Computed values

formula & space group & case & functional & surface energy [J/m^2] \\
\hline
Ta2Fe3Ge (0001) & P63/mmc & - & r2SCAN meta-GGA & 2.65 \\
BaMoF6 (11-20) & R-3 & 15.9 Å film & r2SCAN meta-GGA & 0.24 \\
CuPd5Se8 & F-43m & (110) surface & r2SCAN meta-GGA & 0.57 \\
Cs2RuO4 (010) & Pnma & - & r2SCAN meta-GGA & 0.24 \\